Calculated properties

## PbTi(BO₃)₂ (space group R3̄, No. 148)
r²SCAN+rVV10 results
total magnetic moment: 0.00 μB/formula unit